* TiAl₃(101)/Ba₂ZnAs₂(110): r²SCAN+rVV10 (remark: this method failed a lab check: work of separation) ideal work of separation 0.89 J m-2
* Au(100)/LaOS(201): r²SCAN+rVV10 (remark: this method failed a lab check: work of separation) ideal work of separation 0.905 J m-2
* tetragonal PbTiO₃(100)/AlInAs₂(100) [zincblende (110)]: r²SCAN+rVV10 ideal work of separation 0.973 J m-2, shortest distance across the interface 1.81 Å, interface dipole potential step ΔV -1.45 eV
* Ba₃In₂O₆(001)/hexagonal MoTe₂(0001): r²SCAN+rVV10 ideal work of separation 0.404 J m-2, shortest distance across the interface 3.50 Å, interface dipole potential step ΔV -0.532 eV
* Ta(110)/ZnPtF₆(01-12): r²SCAN+rVV10 (remark: this method failed a lab check: work of separation) ideal work of separation 5.35 J m-2
* P-3m1 Sb2Te(0001) on R-3m PdCoO2(0001): r²SCAN+rVV10 ideal work of separation 2.63 J m-2, shortest distance across the interface 2.46 Å, contact potential difference V_CPD -0.21 eV
* P63/mmc V2AlC(0001) on I-42d AgInSe2(101): r²SCAN+rVV10 (remark: this method failed a lab check: work of separation) ideal work of separation 2.94 J m-2
* NaCl(100)/AlAs(110), coincidence cell 2: r²SCAN+rVV10 ideal work of separation 0.370 J m-2, shortest distance across the interface 2.40 Å, interface dipole potential step ΔV -1.66 eV
* Bi₂Al₄O₉(100)/ZnSnAs₂(110): r²SCAN+rVV10 ideal work of separation 0.647 J m-2, shortest distance across the interface 1.88 Å, interface dipole potential step ΔV -1.80 eV
* VN(100)/Ta₂O₅(100): r²SCAN+rVV10 (remark: this method failed a lab check: work of separation) ideal work of separation 1.42 J m-2
* AuI(001)/ZnGa₂Te₄(100): r²SCAN+rVV10 ideal work of separation 0.179 J m-2, shortest distance across the interface 3.90 Å, interface dipole potential step ΔV -0.0848 eV
* Ag(001) on B2O3(01−11) (trigonal boria structure): r²SCAN+rVV10 (remark: this method failed a lab check: a work of adhesion's change between two substrates) ideal work of separation 0.33 J m-2, work of adhesion W_ad (at most 2γ_metal) 0.33 J m-2, angle of contact 138 deg
* NiSi(001)/NiAs(10-11): r²SCAN+rVV10 ideal work of separation 2.80 J m-2, shortest distance across the interface 2.23 Å
* ZrPtGe(001)/Hf₅Al₃N(0001): r²SCAN+rVV10 ideal work of separation 4.45 J m-2, shortest distance across the interface 2.07 Å, contact potential difference V_CPD 1.54 eV
* YN(100)/Sr₃SiO(100): r²SCAN+rVV10 ideal work of separation 0.57 J m-2, shortest distance across the interface 2.70 Å, interface dipole potential step ΔV 0.59 eV
* W(110) on Sc2O3(110) (bixbyite structure): r²SCAN+rVV10 (remark: this method failed a lab check: a work of adhesion's change between two substrates) ideal work of separation 1.75 J m-2, work of adhesion W_ad (at most 2γ_metal) 1.75 J m-2, angle of contact 124 deg